- MnRu2Bi (Immm, no. 71): r²SCAN volume of the conventional unit cell 127.0 Å³, number of formula units Z 2
- V2PdLi (P4/mmm, no. 123): r2SCAN+SOC cell volume (Z = 1) 52.56 Å³, volume per atom 13.14 Å³